Computed values

At the r2SCAN level, Pt5Pb3 (Cmmm) shows a cell volume (Z = 2) of 304.2 Å³. At the LDA level, Ge2PbY (Cmcm) shows a volume of the unit cell (16 atoms) of 356.5 Å³ and a volume per atom of 22.28 Å³.